compound	space group	functional	volume-normalized absorption cross section of a small nanosphere in water (400–700 nm) [μm²/μm³]	volume-normalized absorption cross section of a small nanosphere in water (700–1350 nm) [μm²/μm³]
tetragonal Au2Pd4Sr	I4/mmm	r2SCAN	19	6.2
tetragonal Al2Cu5Sc	P4/mmm	r2SCAN	18	4.5
orthorhombic Ru2Sm3Ge2	Pbcm	r2SCAN	15	4.4
Zr2GaC	R3m	r2SCAN	14	7.0
tetragonal Ni6MnV	P4/mmm	r2SCAN	9.1	2.4
hexagonal Sc2TeSe	P-6m2	r2SCAN	21	12
orthorhombic Zn7Ir5Ca	Imm2	r2SCAN	19	5.1
monoclinic GaHf2Ge	P2_1/m	r2SCAN	13	6.0
Ti3Co4Ga	R-3m	r2SCAN	7.3	3.3
Pu5Ru3	I4/mcm	r2SCAN	11	3.2
Ag4Zn	C2/m	r2SCAN	35	0.77
Ca2MgAuN	P4/mmm	r2SCAN	22	21
trigonal Zn2Pd2LaBa	P-3m1	r2SCAN	28	5.3
tetragonal Au3MgSr2As4	P-4m2	r2SCAN	14	9.0
ScRh2P2	I4/mmm	r2SCAN	18	4.5
orthorhombic IrNiVNb	Pmmm	r2SCAN	9.6	3.7
LaMgInSn	Pmmm	r2SCAN	20	4.5
monoclinic GaAuLa2	P2_1/m	r2SCAN	27	6.1
Hf2FeRu	P4/mmm	r2SCAN	10	4.9
cubic InMgLi2	Fm-3m	r2SCAN	11	7.4
tetragonal Ni7Mn3Ge2	I4/mmm	r2SCAN	15	5.4
cubic LaH2	-	r2SCAN	22	19
Ba2Ga3Sn	Fmmm	r2SCAN	13	4.1
orthorhombic Rh2Y7S2	Imm2	r2SCAN	19	6.9
orthorhombic Ga2Ir2Ba	Fddd	r2SCAN	16	5.4
hexagonal Ti3Hf4	P6_3/m	r2SCAN	12	4.0
cubic IrYP	P2_13	r2SCAN	13	4.6
monoclinic SnInAg	Cm	r2SCAN	9.2	2.5
rhombohedral SnAuLi6	R-3m	r2SCAN	32	6.8
La4SiAsSe2	P2/m	r2SCAN+rVV10	12	7.6
tetragonal Ni2NpGe2	I4/mmm	r2SCAN	19	8.2
hexagonal Pt5Ni	P-62m	r2SCAN	14	2.7